{"formula": "tetragonal In3P2Sb", "sg": "I4/mmm", "xc": "GGA-PBEsol", "bulk modulus B [GPa]": 71}
{"formula": "hexagonal Sm3CoAlS7", "sg": "P63", "xc": "r²SCAN", "main component V_zz of the EFG tensor at Co [×10²¹ V/m²]": -9.82, "(V_xx − V_yy)/V_zz at the Co site": 0.33, "Co quadrupolar coupling magnitude [MHz]": 99.8, "max. NQR freq. (Co) [MHz]": 21.1, "main component V_zz of the EFG tensor at Al [×10²¹ V/m²]": -0.189, "(V_xx − V_yy)/V_zz at the Al site": 0.12}
{"formula": "trigonal Cs3Ca2MgCl9", "sg": "P-3m1", "xc": "r2SCAN+rVV10", "calculated electronic band gap [eV]": 6.2}
{"formula": "rhombohedral Zr4IrCu3", "sg": "R-3m", "xc": "r²SCAN", "D(E_F) [per eV per atom]": 0.83}
{"formula": "Ba2Zn7In", "sg": "C222", "xc": "GGA-PBEsol", "remark": "doubtful: it relaxed to a cell whose proportions differ from the given one's by over 8%", "density of states N(E) averaged over approximately E_F ± 0.4 eV [states/eV per atom]": 0.618}
{"formula": "orthorhombic Cr2MnC2", "sg": "Cmcm", "xc": "r²SCAN", "formation energy from the elements [eV/atom]": 0.0}
{"formula": "orthorhombic Zr5NbRu6", "sg": "Immm", "xc": "r²SCAN", "bare conduction-electron plasma energy E_p [eV]": 4.45, "smallest principal value of unscreened ħω_p [eV]": 4.33, "energy of the lowest-lying plasmon [eV]": 11.69, "solar absorptance α_s (opaque) [%]": 44, "T_lum (film thickness 10 nm) [%]": 19, "width of the hyperbolic region [eV]": 0.00}
{"formula": "calcite-type ZnCO3", "case": "zinc vacancy", "xc": "r2SCAN with HSE06 band edges", "remark": "further charges may be stable", "no-phonon line energy for electron trapping by the defect in charge state -1 [eV]": 4.21, "structural relaxation energy after a defect of charge -1 captures an electron [eV]": 1.24, "average phonon energy for electron capture in charge state -1 [meV]": 102, "HR factor S, lower limit (e⁻ capture, charge state -1)": 12.2, "classical barrier height E_b for radiationless electron capture at defect charge -1 [eV]": 1.77, "luminescence peak if a centre of charge -1 captures an electron radiatively [eV]": 2.97}
{"formula": "rhombohedral ordered HgS0.375Se0.625", "sg": "R3m", "xc": "r²SCAN", "lowest Γ-point phonon frequency excluding acoustic modes (imaginary reported as negative) [1/cm]": 12.21}
{"formula": "tetragonal Sc3Nb2Fe8Zn2", "sg": "I-4", "case": "double counting: fixed, bands: r2scan, kelvin: 600", "xc": "r2SCAN+DMFT at 600 K with a fixed double counting", "magnetic-ion character at the poorer band edge in DMFT, set to 0 if gapless or if a wide band determines the gap [%]": 0.00}
{"formula": "Zr6RhPd", "sg": "R-3", "xc": "r²SCAN", "main component V_zz of the EFG tensor at Pd [×10²¹ V/m²]": 3.63, "(V_xx − V_yy)/V_zz at the Pd site": 0.01, "Pd quadrupolar coupling magnitude [MHz]": 58.0, "max. NQR freq. (Pd) [MHz]": 17.4}
{"formula": "tetragonal Ag2BeSnSe4", "sg": "I-4", "xc": "r2SCAN+rVV10", "remark": "without LO-TO splitting", "highest Γ-point phonon frequency [1/cm]": 468}
{"formula": "orthorhombic Gd3NbO7", "sg": "Cmcm", "case": "neutral oxygen vacancy, 16h position, fractional coordinates 0.2, 0.38, 0.53, under oxygen-rich conditions", "xc": "r²SCAN", "defect formation enthalpy ΔH_f [eV]": 5.6}
{"formula": "orthorhombic FeCoSi", "sg": "Pnma", "case": "double counting: fixed, bands: pbesol, kelvin: 600", "xc": "PBEsol+DMFT at 600 K with a fixed double counting, paramagnetic", "band gap of the paramagnetic state from DMFT [eV]": 0.0, "ratio of the DMFT effective mass to the band mass": 1.70, "DMFT electronic specific heat coefficient per formula unit [mJ/(mol K²)]": 17.5, "maximum single-axis long-lived local moment of the paramagnetic phase from DMFT [μ_B]": 0.70, "largest instantaneous local magnetic moment along one axis from DMFT [μ_B]": 1.81}
{"formula": "monoclinic ordered K3AuI0.5Br1.5", "sg": "C2", "xc": "GGA-PBEsol", "lowest Γ-point phonon frequency excluding acoustic modes (imaginary reported as negative) [1/cm]": 31.44}
{"formula": "film of AgCl (100) on La2TiO5 (100)", "xc": "r2SCAN+rVV10", "work of separation [J m⁻²]": 1.04, "closest atomic contact across the interface [Å]": 2.21, "potential step due to the interface dipole [eV]": 0.179}